rock-salt MgSe [Fm$\bar{3}$m, #225] by DFT (LDA) -> unit cell volume (Z = 4) 156.8 Å³
Ba1 O6 Pb1 Ti2 [Pmm2, #25] by DFT-PBEsol -> unit cell volume (10 atoms) 126.4 Å³, volume per atom 12.64 Å³